First-principles data

Within r2SCAN, tetragonal Al4Au2CaSi (space group P4/nmm, no. 129) is found to have a permittivity at 633 nm (ε1) of 4.4 and a permittivity at 633 nm (ε2) of 14.

Within r2SCAN, RuZnSn4 (space group I4/mcm) is found to have a permittivity at 633 nm (ε1) of 16 and a permittivity at 633 nm (ε2) of 34.

Within r2SCAN, monoclinic AlAg2Ca2 (space group C2/m, no. 12) is found to have a permittivity at 633 nm (ε1) of -12 and a permittivity at 633 nm (ε2) of 12.

tetragonal AgMgBaGe2 (space group I-4m2, no. 119) was studied in r2SCAN, where its permittivity at 633 nm (ε1) equals 2.7 and its permittivity at 633 nm (ε2) equals 14.

Within r2SCAN, ZrCu2P2 (space group P-3m1) is found to have a permittivity at 633 nm (ε1) of 9.5 and a permittivity at 633 nm (ε2) of 15.

rhombohedral Co4Hf3Mg (space group R-3m, no. 166) was studied in r2SCAN, where its permittivity at 633 nm (ε1) equals 9.4 and its permittivity at 633 nm (ε2) equals 19.

hexagonal HfYB4 (space group P6/mmm, no. 191) was studied in r2SCAN, where its permittivity at 633 nm (ε1) equals 10 and its permittivity at 633 nm (ε2) equals 8.9.

Within r2SCAN, hexagonal Al3NiHf2 (space group P63/mmc, no. 194) is found to have a permittivity at 633 nm (ε1) of 5.3 and a permittivity at 633 nm (ε2) of 21.